Computed values

Zn4PtNi2 (I4/mmm, #139) by DFT-r2SCAN → bulk modulus 149 GPa
Cd2OS (I-42d, #122) by r²SCAN+rVV10 → bulk modulus 84 GPa
Ga4Zn3AuY2 (P-4m2, #115) by DFT-r2SCAN → bulk modulus 92 GPa
ZnAg2Ba2O2Se2 (Cmce, #64) by DFT-r2SCAN → bulk modulus 56 GPa
NbLaMg2O6 (R3, #146) by DFT-PBEsol → bulk modulus 123 GPa
Mg4Ag5In (P4/mmm) by DFT-r2SCAN → bulk modulus 71 GPa
IrRhTi (P6_3/mmc, #194) by DFT-r2SCAN → bulk modulus 261 GPa
Sn2Sr (P-3m1, #164) by DFT-r2SCAN → bulk modulus 38 GPa
SnCrSbO6 (P-31c, #163) by r²SCAN+U → bulk modulus 210 GPa
InBa8Ge2 (C2/m, #12) by DFT-r2SCAN → bulk modulus 16 GPa
VSrTlS4 (P2_1/m, #11) by r²SCAN+rVV10 → bulk modulus 25 GPa
PdMg4La (Pmma, #51) by DFT-r2SCAN → bulk modulus 48 GPa
Hf5Ru4Zn (P4/mmm) by DFT-r2SCAN → bulk modulus 186 GPa